Within MACE-MPA-0 (machine-learned potential), Cs2TaI6 in P-3m1 is found to have a unit cell volume of 422.4 Å³, a number of formula units Z of 1 and a volume per atom of 46.94 Å³.

Within r2SCAN+rVV10, Co3PtSi4 in R3 is found to have a unit cell volume (hexagonal axes) of 273.7 Å³, a number of formula units Z of 3 and a volume per atom of 11.40 Å³.

AuLi2AsSe4 in P-42m was studied in SevenNet-l3i5 (machine-learned potential), where its unit cell volume (Z = 1) equals 201.6 Å³ and its volume per atom equals 25.20 Å³.

Tb2BeGe2 in P4/mbm was studied in r2SCAN, where its unit cell volume equals 202.5 Å³ and its number of atoms in the cell equals 10.

Within PBEsol, Cd5ZnS4Te2 in Cm is found to have a unit cell volume (Z = 2) of 639.4 Å³ and a volume per atom of 26.64 Å³.

C5H5Cl2Ru in C2/c was studied in r2SCAN+rVV10, where its unit cell volume equals 1238 Å³, its number of atoms in the cell equals 104 and its volume per atom equals 11.90 Å³.

Ir2Pt3Cu2 in R3m was studied in PBEsol, where its unit cell volume (hexagonal axes) equals 290.3 Å³ and its number of formula units Z equals 3.

Within r2SCAN, SrSi2S5 in I-42d is found to have a unit cell volume of 1524 Å³ and a number of atoms in the cell of 64.

Li4WO5 in I4 was studied in r2SCAN, where its unit cell volume (20 atoms) equals 176.6 Å³ and its volume per atom equals 8.830 Å³.

ZrNiCu4 in F-43m was studied in r2SCAN+rVV10, where its unit cell volume (24 atoms) equals 307.7 Å³ and its volume per atom equals 12.82 Å³.

Within PET-OMAD-S (machine-learned potential), Hf2Si in I4/mcm is found to have a unit cell volume of 218.7 Å³ and a number of atoms in the cell of 12.

Within BEEF-vdW, Hf2RePt in P4/mmm is found to have a unit cell volume of 72.03 Å³ and a number of formula units Z of 1.

Within r2SCAN, BaZnTe2O7 in Ama2 is found to have a unit cell volume (44 atoms) of 627.1 Å³.

Fe4CoPd2Ni in P4/mmm was studied in AM05, where its unit cell volume (Z = 1) equals 95.46 Å³.

Within r2SCAN, Ga2Al3BSb6 in Cm is found to have a unit cell volume of 655.9 Å³, a number of formula units Z of 2 and a volume per atom of 27.33 Å³.

Sr2TiPbO6 in I4/m was studied in PBEsol, where its unit cell volume (Z = 2) equals 263.5 Å³ and its volume per atom equals 13.18 Å³.

Within HSE06, CoPdMn2 in R-3m (remark: doubtful) is found to have a unit cell volume (hexagonal axes, Z = 3) of 179.7 Å³.

Within rev-vdW-DF2, PbMgSe2 in P3m1 is found to have a unit cell volume (8 atoms) of 218.5 Å³.

Ca3Co(CN)3 in R-3c was studied in r2SCAN, where its unit cell volume (hexagonal axes, 60 atoms) equals 921.0 Å³.

Within r2SCAN+U, CeNb3O9 in Ima2 is found to have a unit cell volume of 729.6 Å³, a number of atoms in the cell of 52 and a volume per atom of 14.03 Å³.

Ac2HfSe4S in Pbam was studied in r2SCAN+rVV10, where its unit cell volume equals 421.9 Å³ and its number of atoms in the cell equals 16.

Cu2HgSnTe4 in Ama2 was studied in BLYP, where its unit cell volume (Z = 4) equals 1063 Å³ and its volume per atom equals 33.23 Å³.

Hf2TaWS8 in P3m1 was studied in r2SCAN+rVV10, where its unit cell volume (12 atoms) equals 245.3 Å³.

Within SevenNet-0 (machine-learned potential), AgCu5Zn4 in P4/mmm is found to have a unit cell volume (Z = 1) of 133.7 Å³.

Sc2YN3 in I4/mmm was studied in WC, where its unit cell volume equals 148.6 Å³ and its number of formula units Z equals 2.

SrAsP2 in P-1 was studied in r2SCAN, where its unit cell volume (8 atoms) equals 189.7 Å³.

Mo3Mg in Pm-3n was studied in PBEsol, where its unit cell volume equals 124.0 Å³ and its number of atoms in the cell equals 8.

Within r2SCAN, Zn3TeO6 in C2/c is found to have a unit cell volume of 1361 Å³ and a number of formula units Z of 12.

ThCr2Si2-type BaRh2As2 was studied in r2SCAN+D3(BJ)+SOC, where its unit cell volume equals 209.8 Å³ and its number of formula units Z equals 2.

LiGa2 in Imma was studied in r2SCAN, where its unit cell volume (Z = 4) equals 205.8 Å³.

NiAuB in Pmmm was studied in r2SCAN, where its unit cell volume (12 atoms) equals 134.5 Å³.

CdSnSb2 in Pmn2_1 was studied in PET-OMat-S (machine-learned potential), where its unit cell volume equals 292.3 Å³ and its number of formula units Z equals 2.